DFT results

- Y<sub>5</sub>Mg<sub>2</sub>In<sub>15</sub>Sn<sub>2</sub>N<sub>24</sub> (space group P3): DFT (r2SCAN) ΔH<sub>f</sub> -0.49 eV per atom
- tetragonal GeP (space group I4mm), (110) surface, 7.5 Å film: DFT-LDA (remark: doubtful: it includes the strain energy of another functional's geometry) surface formation energy 0.76 J m⁻²
- Y<sub>3</sub>Ni<sub>2</sub>Cu intermetallic (space group P4/mmm): DFT (r2SCAN) V/N 19.7 A^3/atom
- Cd<sub>5</sub>Zn<sub>2</sub>Se<sub>3</sub>Te<sub>4</sub> (space group P1): hybrid DFT (HSE06) theoretical width of the largest electronic gap close to E<sub>F</sub> 1.549 eV, theoretical energy gap between occupied and unoccupied states 1.549 eV
- Ag<sub>3</sub>Au<sub>12</sub>Sn intermetallic (space group P4/mmm): DFT (r2SCAN) imaginary dielectric function ε<sub>2</sub> (interband only) at 0.5 eV 101, imaginary dielectric function ε<sub>2</sub> (interband only) at 0.75 eV 41, imaginary dielectric function ε<sub>2</sub> (interband only) at 1 eV 19, imaginary dielectric function ε<sub>2</sub> (interband only) at 1.25 eV 12, imaginary dielectric function ε<sub>2</sub> (interband only) at 1.5 eV 9.0, imaginary dielectric function ε<sub>2</sub> (interband only) at 2 eV 5.1
- ordered MgGe<sub>0.5</sub>Si<sub>0.5</sub>N<sub>2</sub> (space group Pmn2<sub>1</sub>), missing nitrogen atom (VN), crystallographic site 2a located at 0, 0.64, 0.65: DD-RSH-CAM (remark: further charges may be stable) (2+/+) thermodynamic transition level above the valence band edge 0.91 eV, (2+/+) thermodynamic transition level below the conduction band edge 3.90 eV, (+/0) thermodynamic transition level above the valence band edge 3.58 eV, (+/0) thermodynamic transition level below the conduction band edge 1.24 eV, (0/-) thermodynamic transition level above the valence band edge 4.01 eV, (0/-) thermodynamic transition level below the conduction band edge 0.80 eV
- K<sub>3</sub>B<sub>6</sub>O<sub>10</sub>Cl (KBOC) (space group R3m), conduction electrons: HSE06 with spin–orbit coupling maximum PF/τ at room temperature 3.0 ×10¹⁰ W/(m K² s), maximum PF/τ at 600 K 8.4 ×10¹⁰ W/(m K² s), maximum PF/τ at 900 K 15 ×10¹⁰ W/(m K² s)
- Rb<sub>2</sub>AgAsS<sub>4</sub> (space group P-1): r²SCAN+rVV10 second-order elastic constant C<sub>45</sub> 1.4 GPa, second-order elastic constant C<sub>46</sub> -1.7 GPa, second-order elastic constant C<sub>56</sub> 0.9 GPa
- P4/mmm FeNi(001) on Fd-3m ZrMo2(100): r²SCAN+rVV10 work of separation 4.45 J m⁻², minimum interfacial distance 2.46 Å, work function of FeNi minus that of ZrMo<sub>2</sub> 1.08 eV
- a-La<sub>2</sub>O<sub>3</sub>, holes trapped by the film itself: hybrid DFT (HSE06) (remark: this method failed its lab check; a learned potential made the glass) std. dev. of the +2/+1 charge transition level (above VBM, over sites) 0.11 eV, std. dev. of the +1/0 charge transition level (above VBM, over sites) 0.08 eV, std. dev. of the +2/0 charge transition level (above VBM, over sites) 0.08 eV
- Al2TaNbO8 (space group Cm): revTPSS (remark: doubtful: it includes the strain energy of another functional's geometry) ΔH<sub>f</sub> -2.88 eV per atom
- manganese titanium nitride Mn<sub>2</sub>Ti<sub>5</sub>N<sub>8</sub> (space group I4/mmm), double counting: following, bands: r2scan, kelvin: 600: r²SCAN+DMFT at 600 K magnetic-ion contribution to the states at the poorer edge of the DMFT gap (0 if there is no gap or a wide band sets it) 0.00 %
- Cu<sub>2</sub>GaBSe<sub>4</sub> (space group I-4), holes: HSE06 with spin–orbit coupling maximum PF/τ at room temperature with a Seebeck coefficient of at least 100 μV/K in magnitude 9.2 ×10¹⁰ W/(m K² s)
- beta-Ti<sub>2</sub>Se: DFT (r2SCAN) average phonon frequency of the Ti atoms 221 cm-1, average phonon frequency of the Se atoms 190 cm-1
- Hg2GeS4 (space group I-42m): r²SCAN+rVV10 magnitude of the S quadrupole coupling constant 17.2 MHz, highest ν<sub>NQR</sub>(S) 9.79 MHz
- sodium platinum iridium oxide NaPtIrO<sub>6</sub> (space group P-31c): DFT (r2SCAN) net spin moment 0.00 μ_B/atom
- crystalline Cr<sub>3</sub>Ir gate on a-HfO<sub>2</sub>: r²SCAN with HSE06 band edges (remark: a learned potential made the glass; doubtful) hole injection barrier 3.725 eV
- BaZnOSe (space group P6<sub>3</sub>mc): hybrid DFT (HSE06) theoretical minimum direct energy gap 3.07 eV
- GeSeS (space group P2<sub>1</sub>/c), conduction electrons: r²SCAN with spin–orbit coupling maximum PF/τ at room temperature 6.9 ×10¹⁰ W/(m K² s), maximum PF/τ at 600 K 18 ×10¹⁰ W/(m K² s), maximum PF/τ at 900 K 31 ×10¹⁰ W/(m K² s)
- ordered Hf<sub>0.2</sub>Ti<sub>0.8</sub>C (space group R-3m), uniaxial ε_[11-20] = +3%, ε<sub>⊥</sub> = 0: DFT (r2SCAN) mean density of states in a window of roughly ±0.2 eV centred on E<sub>F</sub> 0.135 states/eV per atom, E(ε) − E(0) 14.36 meV/atom, σ (uniaxial, tension positive) 14.06 GPa
- Pd<sub>2</sub>AgSn intermetallic (space group P4/mmm): WC mean density of states in a window of roughly ±0.2 eV centred on E<sub>F</sub> 0.617 states/eV per atom
- PdIn<sub>3</sub>Bi<sub>3</sub> intermetallic (space group I4mm): hybrid DFT (HSE06) V/N 26.5 A^3/atom
- DyCuSn intermetallic (space group P6<sub>3</sub>/mmc): DFT (r2SCAN) second-order elastic constant C<sub>11</sub> 177 GPa, second-order elastic constant C<sub>12</sub> 69.3 GPa, second-order elastic constant C<sub>13</sub> 51.5 GPa, second-order elastic constant C<sub>33</sub> 91.2 GPa, second-order elastic constant C<sub>44</sub> 57.5 GPa
- CeAc3O6 (space group R-3): r²SCAN+U net spin moment 0.10 μ_B/atom